Computed values

crystal; symmetry; method; remark; result
La₂PbS₄; No. 62; r2SCAN+rVV10; -; "cell volume V 743.1 Å³; number of formula units Z 4"
Ba2TiPoO6; Fm-3m; r²SCAN; -; "unit cell volume 591.6 Å³; number of atoms in the cell 40"
BiHf₂As; No. 166; HSE; -; cell volume V (hexagonal axes, 12 atoms) 271.1 Å³
BiIrS; No. 198; vdW-DF3-opt2; -; "conventional cell volume 236.7 Å³; number of atoms in the cell 12; volume per atom 19.73 Å³"
YSn2O3Cl; P4/nmm; r2SCAN+rVV10; -; volume of the conventional unit cell (Z = 2) 242.1 Å³
MgSn3O4; P4mm; MACE-MPA-0+D3(BJ) (machine-learned potential); -; "cell volume 141.4 Å³; number of atoms in the cell 8; volume per atom 17.68 Å³"
AuPt₃; No. 221; GGA-PBEsol; -; "volume of the unit cell 61.88 Å³; number of atoms in the cell 4"
PbRuLa₃; No. 221; SCAN; -; "volume of the unit cell 160.3 Å³; number of formula units Z 1"
GaPd₃; No. 194; HSE; -; unit cell volume (Z = 2) 118.0 Å³
Al₃NiHf₂; No. 166; LDA; -; volume of the unit cell (hexagonal axes, Z = 3) 279.1 Å³
Al₂In₂N₃P; No. 156; LDA; -; "unit cell volume 115.0 Å³; number of atoms in the cell 8; volume per atom 14.38 Å³"
La4PS3; I4/mmm; r2SCAN+rVV10; -; "unit cell volume (Z = 2) 413.1 Å³; volume per atom 25.82 Å³"
Al₂NiCoMn₄; No. 115; GGA-PBEsol; doubtful; unit cell volume (8 atoms) 91.17 Å³
Mo₅B₂Si T2 phase; -; PET-OMat-S (machine-learned potential); -; unit-cell volume (32 atoms) 406.2 Å³
Al₆N₅Sb; No. 146; GGA-PBEsol; -; "unit-cell volume (hexagonal axes) 454.3 Å³; number of formula units Z 3"
SrPbO3; R-3c; r²SCAN; -; "conventional cell volume (hexagonal axes) 444.6 Å³; number of atoms in the cell 30"